* SrO3 (Aea2): DFT (r2SCAN) longest distance from O to its first shell of neighbours 1.450 Å
* Li3TaO4 (lithium orthotantalate) (C2/m, no. 12), +2% biaxial strain in the (001) plane: DFT (r2SCAN) longest distance from O to its first shell of neighbours 2.470 Å, strain normal to the (001) plane -0.898 %